First-principles data

## monoclinic PtSn2ZrSe8 (C2, No. 5), nanosheet, thickness of 2 layers
rVV10 results
m_h* (harmonic average over directions): 2.209 m₀

## SnAs2 (Pa-3)
r2SCAN+rVV10 results
volume: 23.8 Å^3/atom